First-principles data

| formula | space group | case | functional | remark | result |
|---|---|---|---|---|---|
| Ge4SeS3 | P-1 | N on Se's site, in the growth that favours it most | r2SCAN+rVV10 with HSE06 band edges | further charges may be stable | formation energy at the VBM for charge state +1 2.39 eV; formation energy at the VBM for charge state 0 2.23 eV; formation energy at the VBM for charge state -1 2.42 eV |
| Al2F2GeO4 | Pnma | samarium incorporated on the aluminum sublattice, in the growth that favours it most | r2SCAN with HSE06 band edges | - | formation energy at the VBM for charge state +1 1.99 eV; formation energy at the VBM for charge state 0 3.26 eV; formation energy at the VBM for charge state -1 9.75 eV; formation energy at the VBM for charge state -2 15.62 eV |